{"compound": "Hf3MoN4", "space_group": "I4/mmm", "method": "DFT-PBEsol", "density of states within about 0.2 eV of the Fermi energy [states/eV per atom]": 0.515, "modulus of rigidity (Hill average) [GPa]": 136.3, "aggregate Young's modulus Y (VRH) [GPa]": 354.5, "C11 [GPa]": 609.4, "C12 [GPa]": 148.3, "C13 [GPa]": 116.0}
{"compound": "C49 zirconium disilicide", "system": "-3% biaxial strain in the (001) plane, other dimensions held", "method": "DFT (r2SCAN)", "density of states within about 0.2 eV of the Fermi energy [states/eV per atom]": 0.175, "strain energy [meV atom⁻¹]": 29.65, "mean biaxial stress (tension positive) [GPa]": -10.18}
{"compound": "BaCo2Si", "space_group": "P6_3/mmc", "system": "-1.2% biaxial strain in the (0001) plane", "method": "DFT-PBEsol", "density of states within about 0.2 eV of the Fermi energy [states/eV per atom]": 1.245, "degree of spin polarisation around EF [%]": -52.84, "maximum local spin moment [Bohr magnetons]": 0.699, "magnetocrystalline anisotropy energy (positive for an easy axis) [meV atom⁻¹]": -0.022, "magneto-crystalline anisotropy energy (MAE) per volume (positive values favour an easy axis) [MJ/m³]": -0.189, "μ_orb of the most magnetic element [Bohr magnetons]": 0.027}
{"compound": "Ru2Rh3Pt4(100) surface", "space_group": "C2/m", "system": "5.5 Å film", "method": "HSEsol", "density of states within about 0.2 eV of the Fermi energy [states/eV per atom]": 0.928}
{"compound": "YCrRh6", "space_group": "P4/mmm", "method": "WC", "density of states within about 0.2 eV of the Fermi energy [states/eV per atom]": 0.882}
{"compound": "Ti2PdAu3", "space_group": "P4mm", "method": "DFT (r2SCAN)", "density of states within about 0.2 eV of the Fermi energy [states/eV per atom]": 0.525}
{"compound": "Hf2Au3Li", "space_group": "P4mm", "method": "r²SCAN+D3(BJ)", "density of states within about 0.2 eV of the Fermi energy [states/eV per atom]": 0.486}
{"compound": "V5Al", "space_group": "Cmmm", "method": "hybrid DFT (HSE06)", "density of states within about 0.2 eV of the Fermi energy [states/eV per atom]": 0.568}
{"compound": "La2MnCoSi6", "space_group": "Amm2", "method": "r²SCAN+SOC", "density of states within about 0.2 eV of the Fermi energy [states/eV per atom]": 0.406}
{"compound": "TaPd6Sb", "space_group": "P4/mmm", "method": "WC", "density of states within about 0.2 eV of the Fermi energy [states/eV per atom]": 0.585}
{"compound": "CaF2-type iron disilicide", "method": "AM05", "density of states within about 0.2 eV of the Fermi energy [states/eV per atom]": 0.854, "⟨vF⟩ [10⁵ m/s]": 4.162}
{"compound": "InZnAs2", "space_group": "P2/m", "method": "BEEF-vdW", "density of states within about 0.2 eV of the Fermi energy [states/eV per atom]": 0.377, "⟨vF⟩ [10⁵ m/s]": 7.744}
{"compound": "Ni5Cu", "space_group": "P-6m2", "system": "+1.5% biaxial strain in the (0001) plane, other dimensions held", "method": "DFT-PBEsol", "density of states within about 0.2 eV of the Fermi energy [states/eV per atom]": 1.774, "degree of spin polarisation around EF [%]": -78.83, "maximum local spin moment [Bohr magnetons]": 0.655, "magnetocrystalline anisotropy energy (positive for an easy axis) [meV atom⁻¹]": -0.012, "magneto-crystalline anisotropy energy (MAE) per volume (positive values favour an easy axis) [MJ/m³]": -0.177, "μ_orb of the most magnetic element [Bohr magnetons]": 0.048}
{"compound": "ordered Y2Sn0.5Ge0.5Se", "space_group": "P2/m", "method": "LAK", "density of states within about 0.2 eV of the Fermi energy [states/eV per atom]": 0.203}
{"compound": "Ti6IrPd", "space_group": "I4/mmm", "method": "MS-B86bl", "density of states within about 0.2 eV of the Fermi energy [states/eV per atom]": 1.124}
{"compound": "TiAuNiAl", "space_group": "F-43m", "method": "hybrid DFT (HSE06)", "density of states within about 0.2 eV of the Fermi energy [states/eV per atom]": 0.413, "⟨vF⟩ [10⁵ m/s]": 5.404}
{"compound": "Y2SiS", "space_group": "P4/mmm", "system": "on the lattice of Y2SiSe", "method": "hybrid DFT (HSE06)", "density of states within about 0.2 eV of the Fermi energy [states/eV per atom]": 0.134}
{"compound": "CuZnAs", "space_group": "P6_3mc", "system": "-3% biaxial strain in the (11-20) plane", "method": "DFT (r2SCAN)", "density of states within about 0.2 eV of the Fermi energy [states/eV per atom]": 0.048, "strain energy [meV atom⁻¹]": 14.92, "mean biaxial stress (tension positive) [GPa]": -4.654}
{"compound": "MoRu", "space_group": "R-3m", "system": "on the lattice of MoAg", "method": "DFT (LDA)", "density of states within about 0.2 eV of the Fermi energy [states/eV per atom]": 1.137, "⟨vF⟩ [10⁵ m/s]": 4.855}
{"compound": "ZrAl2Ga", "space_group": "P4/mmm", "method": "BEEF-vdW", "density of states within about 0.2 eV of the Fermi energy [states/eV per atom]": 0.456, "⟨vF⟩ [10⁵ m/s]": 7.184}
{"compound": "ScPdCoIn", "space_group": "F-43m", "method": "hybrid DFT (HSE06)", "density of states within about 0.2 eV of the Fermi energy [states/eV per atom]": 0.318, "degree of spin polarisation around EF [%]": 17.15, "modulus of rigidity (Hill average) [GPa]": 59.55, "aggregate Young's modulus Y (VRH) [GPa]": 151.7, "C11 [GPa]": 161.8, "C12 [GPa]": 86.76}
{"compound": "TlAlPAs", "space_group": "I4_1md", "method": "PBEsol+D3", "density of states within about 0.2 eV of the Fermi energy [states/eV per atom]": 0.368}
{"compound": "vanadium(IV) telluride", "space_group": "P-3m1", "method": "DFT (LDA)", "density of states within about 0.2 eV of the Fermi energy [states/eV per atom]": 0.857, "⟨vF⟩ [10⁵ m/s]": 3.003, "maximum local spin moment [Bohr magnetons]": 0.000}
{"compound": "ordered SrMg0.5Zn0.5", "space_group": "P4/mmm", "method": "hybrid DFT (HSE06)", "density of states within about 0.2 eV of the Fermi energy [states/eV per atom]": 0.672, "⟨vF⟩ [10⁵ m/s]": 5.062}